Within r2SCAN+rVV10, PbAgTl2Br6 [P21/c, no. 14] is found to have an occupied Pb 6s band center relative to the Fermi level of -7.08 eV, an occupation n_6p per Pb atom of 1.5, an occupation n_4p per Br atom of 5.4 and an occupied Br 4p band center relative to the Fermi level of -2.09 eV.

Na2Cu2PuTe4 [C2/m] was studied in r2SCAN+rVV10, where its occupied Te 5s band center relative to the Fermi level equals -10.99 eV, its occupation n_5p per Te atom equals 4.6 and its occupied Te 5p band center relative to the Fermi level equals -2.54 eV.

Within r²SCAN, ULi2SeS2 [C2/m, no. 12] is found to have an occupied S 3p band center relative to the Fermi level of -3.25 eV.

Within r2SCAN+rVV10, Bi2SnAs3 [I4/mmm, no. 139] is found to have an occupied Bi 6p band center relative to the Fermi level of -3.86 eV, an occupation n_4s per As atom of 1.7, an occupied As 4s band center relative to the Fermi level of -10.66 eV, an occupation n_4p per As atom of 3.6 and an occupied As 4p band center relative to the Fermi level of -2.93 eV.

SnGaSe [R-3m, no. 166] was studied in r2SCAN+rVV10, where its occupied Sn 5p band center relative to the Fermi level equals -3.42 eV, its occupation n_4p per Se atom equals 4.4 and its occupied Se 4p band center relative to the Fermi level equals -4.11 eV.

La4SbAs2P [P2/m, no. 10] was studied in r2SCAN+rVV10, where its occupied Sb 5p band center relative to the Fermi level equals -1.51 eV, its occupation n_4s per As atom equals 1.6, its occupied As 4s band center relative to the Fermi level equals -9.65 eV, its occupation n_4p per As atom equals 3.9, its occupied As 4p band center relative to the Fermi level equals -1.66 eV and its occupation n_3p per P atom equals 4.0.

Within r2SCAN+rVV10, Pb6BiSb2I3 [C2/m] is found to have an occupied I 5p band center relative to the Fermi level of -3.70 eV.

Sc4Ta2Sn3C3 [C2/c] was studied in r²SCAN, where its occupied Sn 5p band center relative to the Fermi level equals -3.06 eV, its occupation n_2p per C atom equals 3.4 and its occupied C 2p band center relative to the Fermi level equals -3.40 eV.

SnCe2Rb3S6 [C2/m, no. 12] was studied in r2SCAN+rVV10, where its occupied Sn 5s band center relative to the Fermi level equals -5.07 eV, its occupation n_5p per Sn atom equals 1.6, its occupation n_3p per S atom equals 4.8 and its occupied S 3p band center relative to the Fermi level equals -2.40 eV.

Within r2SCAN+rVV10, Bi2Ga2Ba [I4/mmm, no. 139] is found to have an occupied Bi 6s band center relative to the Fermi level of -10.95 eV, an occupation n_6p per Bi atom of 3.5 and an occupied Bi 6p band center relative to the Fermi level of -2.70 eV.